First-principles data

According to r2SCAN, VWFe2 (space group P4/mmm) has a 3d-projected local density of states at the Fermi level per eV per vanadium atom of 0.80, a 5d-projected local density of states at the Fermi level per eV per tungsten atom of 0.82 and a 3d-projected local density of states at the Fermi level per eV per iron atom of 0.61.
At the r²SCAN+U level, Sr3Nb2MoO9 (space group P-3m1) shows a 4d-projected local density of states at the Fermi level per eV per strontium atom of 0.030, a 4d-projected local density of states at the Fermi level per eV per niobium atom of 0.77, a 4d-projected local density of states at the Fermi level per eV per molybdenum atom of 0.16 and a 2p-projected local density of states at the Fermi level per eV per oxygen atom of 0.035.
According to r2SCAN, tetragonal Ca₂Rh₃PdGa₄ (space group No. 115) has a 3d-projected local density of states at the Fermi level per eV per calcium atom of 0.24, a 4d-projected local density of states at the Fermi level per eV per rhodium atom of 0.38, a 4d-projected local density of states at the Fermi level per eV per palladium atom of 0.11, a 4s-projected local density of states at the Fermi level per eV per gallium atom of 0.055 and a 4p-projected local density of states at the Fermi level per eV per gallium atom of 0.38.
At the r2SCAN level, tetragonal TaPt₆Zn (space group No. 123) shows a 5d-projected local density of states at the Fermi level per eV per tantalum atom of 0.24, a 5d-projected local density of states at the Fermi level per eV per platinum atom of 0.54 and a 3d-projected local density of states at the Fermi level per eV per zinc atom of 0.005.
According to r2SCAN, tetragonal Y₅Co₂Al (space group No. 140) has a 4d-projected local density of states at the Fermi level per eV per yttrium atom of 0.61, a 3d-projected local density of states at the Fermi level per eV per cobalt atom of 0.34 and a 3p-projected local density of states at the Fermi level per eV per aluminum atom of 0.42.
At the r2SCAN level, Sc3Cu4Zn2 (space group C2/m) shows a 3d-projected local density of states at the Fermi level per eV per scandium atom of 0.93, a 3d-projected local density of states at the Fermi level per eV per copper atom of 0.077 and a 3d-projected local density of states at the Fermi level per eV per zinc atom of 0.008.
At the r2SCAN level, Ca3Rh2Sb3 (space group Cmcm) shows a 3d-projected local density of states at the Fermi level per eV per calcium atom of 0.27, a 4d-projected local density of states at the Fermi level per eV per rhodium atom of 0.64, a 5s-projected local density of states at the Fermi level per eV per antimony atom of 0.024 and a 5p-projected local density of states at the Fermi level per eV per antimony atom of 0.37.
According to r2SCAN, Sr2AgZn5 (space group Cmcm) has a 4d-projected local density of states at the Fermi level per eV per strontium atom of 0.80, a 4d-projected local density of states at the Fermi level per eV per silver atom of 0.027 and a 3d-projected local density of states at the Fermi level per eV per zinc atom of 0.006.